Au3CrTi4 (P4/mmm, No. 123)
functional: r²SCAN
remark: metallic, and in good metals electrons carry most of the heat
bulk over shear modulus: 2.46
longitudinal sound speed: 4.43 km/s
transverse sound speed: 2.28 km/s
mean sound speed: 2.55 km/s
Debye temperature: 299 K
minimum lattice thermal conductivity: 0.78 W/(m K)

Hg2SnSiP4 (I-4)
functional: r²SCAN+rVV10
formation energy: -0.06 eV per atom